| crystal | space group | system | method | remark | result |
|---|---|---|---|---|---|
| LuSBr | Pmmn | electrons | r²SCAN with spin–orbit coupling | - | Seebeck coefficient at 300 K (doping 1e+18 per cm³) -498 μV/K; Seebeck coefficient at 300 K (doping 1e+19 per cm³) -309 μV/K; Seebeck coefficient at 300 K (doping 1e+20 per cm³) -170 μV/K; Seebeck coefficient at 300 K (doping 1e+21 per cm³) -83 μV/K |
| Fm-3m PtIn2(110) on Cc Cu2SiS3(010), fit 2 | - | - | r²SCAN+rVV10 with HSE06 band edges | this method failed a lab check: a barrier's change between two metals on one substrate | electron barrier 1.44 eV; hole barrier 1.07 eV |